DFT results

cubic Sr4Zn in No. 221 was studied in DFT (PBEsol), where its orientationally averaged ρλ figure of merit equals 21.23 10⁻¹⁶ Ω m², its νH equals 0.363, its longitudinal acoustic velocity (polycrystalline average) equals 2.741 km s⁻¹, its transverse elastic wave velocity in the polycrystal equals 1.271 km s⁻¹ and its ΘD (elastic) equals 118.1 K.
MgY2Au in P4/mmm was studied in DFT (PBEsol), where its orientationally averaged ρλ figure of merit equals 15.08 10⁻¹⁶ Ω m², its in-plane ρλ product equals 13.87 10⁻¹⁶ Ω m², its product of resistivity and electron mean free path along the c direction equals 18.25 10⁻¹⁶ Ω m², its νH equals 0.293, its longitudinal acoustic velocity (polycrystalline average) equals 3.760 km s⁻¹ and its transverse elastic wave velocity in the polycrystal equals 2.033 km s⁻¹.